Formula & Space group & Functional & Remark & E$_{f}$ [eV per atom] & lab value \\
\hline
Ni2Cu2AlIn2 & Amm2 & hybrid DFT (HSE06) & doubtful: it includes the strain energy of another functional's geometry & -0.16 & - \\
CoRh$_{6}$Au & P4/mmm & hybrid DFT (HSE06) & not the ground state; doubtful: it includes the strain energy of another functional's geometry & 0.06 & - \\
K$_{2}$MgWO$_{2}$(PO$_{4}$)$_{2}$ & P4$_{1}$2$_{1}$2 & DFT (r2SCAN) & - & -2.57 & - \\
AlCo$_{2}$Cu$_{4}$ & P1 & DFT (r2SCAN) & - & -0.02 & - \\
Ba4Se3Te & Pmmm & DFT (r2SCAN) & - & -2.30 & - \\
ZrMo$_{7}$ & P4/mmm & DFT (PBEsol) & - & -0.02 & - \\
AgGaSiSe$_{4}$ & I$\bar{4}$ & r2SCAN+rVV10 & - & -0.51 & - \\
C$_{12}$H$_{12}$CoN$_{10}$O$_{10}$S$_{2}$ & P$\bar{1}$ & r2SCAN+rVV10 & - & -0.21 & - \\
SrPbCu2O2Te2 & P3m1 & optB88-vdW & - & -1.05 & - \\
CuNbO3 & C2/m & r2SCAN+D3(BJ) & - & -2.12 & - \\
alpha-tin monosulfide & Pnma & DFT (PBE) & - & -0.45 & formation enthalpy = -100 kJ/mol (298 K) \\
In$_{2}$Al$_{3}$N$_{4}$Sb & Cm & r2SCAN-L & doubtful: it includes the strain energy of another functional's geometry & -0.56 & - \\